With r²SCAN+U, we obtain for CrV(P2O7)2 (No. 1) a ∂E_g/∂p of -13.9 meV/GPa, a calculated bandgap volume deformation potential α_V of 0.86 eV, a calculated dE_g^dir/d ln V of 2.10 eV, a log-log slope of magnetic moment versus volume of -0.01 and a bulk modulus B of 62.3 GPa.
Calculations on Ba2Ca2BiSbN (I4mm) with r²SCAN+rVV10 yield a Sb 5s PDOS per atom integrated over occupied states of 1.8, an antimony 5s band centre (filled states only, Fermi level at zero) of -7.78 eV, a Sb 5p PDOS per atom integrated over occupied states of 4.7, an antimony 5p band centre (filled states only, Fermi level at zero) of -0.85 eV, a N 2p PDOS per atom integrated over occupied states of 4.7 and a nitrogen 2p band centre (filled states only, Fermi level at zero) of -0.84 eV.
With HSE06, we obtain for Zn2BiSb3 (No. 76) a calculated minimum direct band gap of 1.19 eV.
Calculations on Ac6NpO12 (No. 148) with r²SCAN+U yield a volume of 18 Å3/atom.
Calculations on BiSbO4 (No. 88) (constrained to the BiVO4 lattice) with PET-MAD-S 1.6 (machine-learned potential) yield a min. optical phonon freq. at Γ (imag. as negative) of 26.08 cm-1.
With r²SCAN+rVV10, we obtain for a film of ZnTe(110) on Y2Ti2O7(110) a W_sep of 0.386 J/m2, a closest atomic contact across the interface of 2.00 angstrom and an interfacial dipole of 1.40 eV.
With r2SCAN, we obtain for MnNi5Rh2 (No. 55) a plasma energy of 4.63 eV, a square root of the mean-square Fermi velocity of 3.07 ×10⁵ m/s, a product of resistivity and mean free path of 9.32 ×10⁻¹⁶ Ω m², a ħω_p,min of 4.30 eV, an ω_p,max of 4.93 eV and a ρλ product along the best axis of 7.62 ×10⁻¹⁶ Ω m².
With r²SCAN+rVV10, we obtain for Cs2Cu2MgBr6 (No. 12) an energy above the ground-state hull of 48 meV per atom, an E_coh per atom of 3.19 eV per atom and a calculated density of 4.51 g/cm3.